Calculated properties

DFT-r2SCAN gives SnNi₄Ca₂Si [P-3m1, no. 164] a colour CIELAB (L*) of 73, a colour CIELAB (a*) of 3, a colour CIELAB (b*) of -5 and a colour CIELAB (C*) of 6.
r2SCAN+U gives PuPb₂RbBr₈ [P2/m, no. 10] a nearest neighbours (Pu–Br) of 2.87 Å, a nearest neighbours (Pb–Br) of 2.96 Å and a nearest neighbours (Rb–Br) of 3.33 Å.
DFT-HSE06 gives Pd₂Mn [Cmcm, no. 63] (remark: not the ground state) a calculated band gap of 0.0 eV.
r2SCAN+rVV10 gives C₂₆H₂₆N₂S₄ [P1, no. 1] a mean electron effective mass of 1.40 m_e.